r2SCAN predicts that Mg2 Ni3 Zn1 (P63/mmc) has a theoretical energy gap of 0.00 eV.

r2SCAN gives La2 Pd9 Y1 (P4/mmm) an absorption cross section per unit volume of a small sphere in water from 400 to 700 nm of 8.7 μm²/μm³ and an absorption cross section per unit volume of a small sphere in water from 700 to 1350 nm of 6.5 μm²/μm³.